crystal  case  method  binding energy (positive if they attract) (Fermi level at the valence band's top) [eV]  binding energy (positive if they attract) (Fermi level at mid-gap) [eV]  binding energy (positive if they attract) (Fermi level at the conduction band's bottom) [eV]  binding energy (positive if they attract) (between neutral defects) [eV]
OZn  complex formed by an Ag-on-Zn substitution and a Zn monovacancy  hybrid DFT (HSE06)  0.24  0.43  -0.66  0.65